DFT results

Calculations on tetragonal BeGeSb2 (1 0 1) (space group I-42d) (terminated by half a plane of Sb over Be) with r2SCAN+rVV10 yield a direction-averaged surface stress (tensile positive) of 2.3 N/m.
With r2SCAN meta-GGA, we obtain for the (1 1 0) surface plane of tetragonal MnIr8 intermetallic (space group I4/mmm) (terminated by 3 Ir over MnIr2) a direction-averaged surface stress (tensile positive) of 3.1 N/m.